compound; symmetry; system; theory; remark; result
orthorhombic ZrZnInAl; Pmmm; -; HSE; -; "density of states within about 0.2 eV of the Fermi energy 0.196 states/eV per atom; average band velocity magnitude at E_F 10.66 10⁵ m/s"
cubic AsTe; Fm-3m; -; r²SCAN; -; "density of states within about 0.2 eV of the Fermi energy 0.480 states/eV per atom; average band velocity magnitude at E_F 15.95 10⁵ m/s"
hexagonal CaAg2In; P6_3/mmc; (10-10) slab, 12.3 Å thin film; r2SCAN+D4; -; density of states within about 0.2 eV of the Fermi energy 0.441 states/eV per atom
cubic MgYAuGa; F-43m; -; M11-L; doubtful; "density of states within about 0.2 eV of the Fermi energy 0.333 states/eV per atom; average band velocity magnitude at E_F 7.553 10⁵ m/s"